compound	symmetry	system	theory	theoretical E<sub>g</sub> [eV]	experiment
VS<sub>2</sub>	P6<sub>3</sub>/mmc, no. 194	on the lattice of NbS2	revTPSS	0.00	-
MgAgAu2	Pmmn	-	r²SCAN	0.00	-
IrAlO4	Pmmm	Pmmm order with 0% unlike pairs	HSE06	0.00	-
Cd<sub>7</sub>STe<sub>6</sub>	R3m, no. 160	+1% biaxial strain in the (0001) plane	optPBE-vdW	0.35	-
V<sub>5</sub>Te<sub>2</sub>	I4/mmm, no. 139	on the lattice of Ta5Te2	rev-vdW-DF2	0.00	-
PNO	Cc	+3% biaxial strain in the (001) plane, other dimensions held	DSH	8.51	-
VNi<sub>5</sub>	Cmmm, no. 65	-3% uniaxial strain along [001]	PBEsol	0.00	-
Zr<sub>2</sub>MoB<sub>6</sub>	P6/mmm, no. 191	-	r²SCAN	0.00	-
Ca2PuN2	#166	-	HSE06	0.00	-
Sc<sub>2</sub>GeO<sub>5</sub>	Cmc2<sub>1</sub>, no. 36	-	r²SCAN	4.16	-
CdSnTe2	R-3m	on the lattice of MgSnTe2	r²SCAN	0.00	-
Rb2LiRhBr6	P-3m1	(10-10) surface, 12.6 Å film	r2SCAN+rVV10	1.75	-
Ra<sub>2</sub>CaSeO<sub>6</sub>(110) slab	Fm-3m, no. 225	8.8 Å film	r²SCAN	2.02	-
NaAlSiS<sub>4</sub>	I-4, no. 82	-	DSH	6.05	-
MoWTe<sub>4</sub>	P-6m2, no. 187	1 + 1 superlattice	HSE12s	1.10	-
ScWReO<sub>8</sub>	P3m1, no. 156	-	HSE06	4.71	-
FrZn<sub>4</sub>P<sub>3</sub>	P4/mmm, no. 123	-	HSE06	0.85	-
TlBiS2	R-3m	-	HSE06	0.97	band gap 0.4 eV
ZrTi<sub>2</sub>NiPd<sub>3</sub>As<sub>4</sub>	Pm, no. 6	-	r²SCAN	0.00	-
V<sub>2</sub>OF<sub>5</sub>	P1, no. 1	-	HSE06	2.83	-
Ti<sub>2</sub>SiC	P4/mmm, no. 123	+1% uniaxial strain along [100], other dimensions held	TPSS	0.00	-
SrAuZn<sub>2</sub>Ge	I4mm, no. 107	-	PBEsol	0.00	-
AlPd2	I4/mmm	on the lattice of AlAu2	LDA	0.00	-
NaAcFeH<sub>6</sub>	P3m1, no. 156	-	r²SCAN	1.25	-